First-principles data

We ran PBEsol+DMFT on PdSe₂ (space group P2₁/c, #14) and found that its electronic heat capacity coefficient γ is 0.987 mJ/(mol K²). When B11 TiAu (-2% isotropic strain within the (001) plane) is calculated with PBEsol+DMFT, the electronic heat capacity coefficient γ is 2.882 mJ/(mol K²).